First-principles data

PBE+D3(BJ) gives rhombohedral WS₂ a unit cell volume (hexagonal axes, Z = 3) of 156.2 Å³.
r2SCAN+rVV10 predicts that tetragonal Ba₂GeTe₂F₂ (space group P4̄m2) has a unit cell volume of 201.6 Å³ and a number of atoms in the cell of 7.
MS1 predicts that tetragonal MgTiN₂ (space group I4̄2d) has a unit cell volume (Z = 4) of 200.8 Å³.
r²SCAN predicts that Fe3PdSb8 (space group P2/m) has a unit cell volume of 256.9 Å³, a number of atoms in the cell of 12 and a volume per atom of 21.41 Å³.